Calculated properties

We ran r2SCAN on KNaMoO4 (No. 1) and found that its G-modulus is 15 GPa and its Young's modulus E is 39 GPa.

When VFe2B (No. 225) is calculated with PBE, the G-modulus is 126 GPa and the Young's modulus E is 329 GPa.

When Mg2Ag2In (No. 160) is calculated with PBEsol, the G-modulus is 19 GPa and the Young's modulus E is 52 GPa.

We ran r2SCAN on Na2InAlTe4 (No. 82) and found that its G-modulus is 7.1 GPa and its Young's modulus E is 19.2 GPa.

We ran r2SCAN on uranyl dichloride (No. 62) and found that its G-modulus is 17 GPa and its Young's modulus E is 43 GPa.

We ran r²SCAN+rVV10 on samarium oxide chloride (No. 166) and found that its G-modulus is 22 GPa and its Young's modulus E is 56 GPa.

We ran r²SCAN+rVV10 on CsMgInBi2 (No. 119) and found that its G-modulus is 14.2 GPa and its Young's modulus E is 35.4 GPa.

We ran r2SCAN on Gd2FeIr3Si4 (No. 115) and found that its G-modulus is 111 GPa and its Young's modulus E is 275 GPa.

When NaTi2Cd2C (No. 194) is calculated with r2SCAN, the G-modulus is 34 GPa and the Young's modulus E is 86 GPa.

When VIr4 (No. 87) is calculated with PBE, the G-modulus is 186.6 GPa and the Young's modulus E is 469 GPa.

We ran PBE on LaRu2Si2 (I4/mmm) and found that its G-modulus is 73.9 GPa and its Young's modulus E is 185 GPa.

We ran r²SCAN+rVV10 on SmS2 (P21/c) and found that its G-modulus is 49 GPa and its Young's modulus E is 123 GPa.